First-principles data

Formula & Symmetry & Theory & Remark & Result \\
\hline
orthorhombic Ta-Nb-W compound Ta3Nb2W & No. 65 & r2SCAN+SOC & - & volume of the unit cell 211.2 Å³; number of atoms in the cell 12; volume per atom 17.60 Å³ \\
Ag2Pb2Se3 & C2/m & TM & doubtful: it relaxed to a cell whose proportions differ from the given one's by over 8% & volume of the unit cell (14 atoms) 344.5 Å³ \\
rhombohedral In4NPAs2 & No. 160 & GFN1-xTB (tight binding) & - & unit cell volume (hexagonal axes, 24 atoms) 589.9 Å³; volume per atom 24.58 Å³ \\
orthorhombic magnesium cadmium telluride (MgCd3Te4) & No. 38 & PET-OMat-S (machine-learned potential) & - & cell volume V 574.1 Å³; number of formula units Z 2; volume per atom 35.88 Å³ \\